DFT results

Ca₃Cu₄Ge₄ [Immm] | DFT-r2SCAN | nearest neighbours (Cu–Ge) 2.36 Å | nearest neighbours (Ca–Cu) 3.14 Å | nearest neighbours (Ca–Ge) 3.14 Å
NbCo₃Al₂ [P4/mmm] | DFT-r2SCAN | nearest neighbours (Co–Al) 2.47 Å | nearest neighbours (Nb–Co) 2.67 Å
Ti₆NiZn₅ [Immm] | DFT-r2SCAN | nearest neighbours (Ti–Ni) 2.60 Å | nearest neighbours (Ti–Zn) 2.66 Å
Cs2SrMgAs2 [P-4m2] | r²SCAN+rVV10 | nearest neighbours (Mg–As) 2.96 Å | nearest neighbours (Sr–As) 2.96 Å | nearest neighbours (Cs–As) 3.73 Å
NaAc2USe6 [R3] | r²SCAN+rVV10 | nearest neighbours (U–Se) 2.74 Å | nearest neighbours (Na–Se) 2.85 Å | nearest neighbours (Ac–Se) 3.07 Å
Ti9NbZn2 [P4/mmm] | DFT-r2SCAN | nearest neighbours (Ti–Ti) 2.82 Å | nearest neighbours (Ti–Zn) 2.84 Å | nearest neighbours (Ti–Nb) 2.86 Å
Ba2RhPd3As4 [P-4m2] | DFT-r2SCAN | nearest neighbours (Pd–As) 2.55 Å | nearest neighbours (Rh–As) 2.56 Å | nearest neighbours (Ba–As) 3.37 Å
Pd₂PtCu [Cmmm] | DFT-r2SCAN | nearest neighbours (Pd–Pd) 2.70 Å | nearest neighbours (Pt–Cu) 2.70 Å
Li4NiNbO6 [C2] | r²SCAN+U | nearest neighbours (Ni–O) 1.88 Å | nearest neighbours (Nb–O) 1.96 Å | nearest neighbours (Li–O) 2.02 Å
RaGdAuSe₃ [Cmcm] | r²SCAN+rVV10 | nearest neighbours (Au–Se) 2.59 Å | nearest neighbours (Gd–Se) 2.89 Å | nearest neighbours (Ra–Se) 3.31 Å
C₁₉H₁₆N₂O₂ [P1̄] | r²SCAN+rVV10 | nearest neighbours (C–H) 1.08 Å | nearest neighbours (C–O) 1.21 Å | nearest neighbours (N–N) 1.32 Å | nearest neighbours (C–N) 1.34 Å | nearest neighbours (C–C) 1.38 Å
ZrSnS4 [C2/m] | r²SCAN+rVV10 | nearest neighbours (Sn–S) 2.56 Å | nearest neighbours (Zr–S) 2.56 Å
Ag₂MnSnTe₄ [Pmn2₁] | r²SCAN+rVV10 | nearest neighbours (Mn–Te) 2.70 Å | nearest neighbours (Ag–Te) 2.75 Å | nearest neighbours (Sn–Te) 2.76 Å
C₈H₁₂BrNO₃ [P1] | r²SCAN+rVV10 | nearest neighbours (C–H) 1.08 Å | nearest neighbours (O–N) 1.27 Å | nearest neighbours (C–O) 1.42 Å | nearest neighbours (C–Br) 1.95 Å
Sc2ZrCo [Imm2] | DFT-r2SCAN | nearest neighbours (Zr–Co) 2.60 Å | nearest neighbours (Sc–Co) 2.65 Å
TlAs₄F₁₃ [I4̄] | DFT-r2SCAN | nearest neighbours (As–F) 1.75 Å | nearest neighbours (Tl–F) 2.83 Å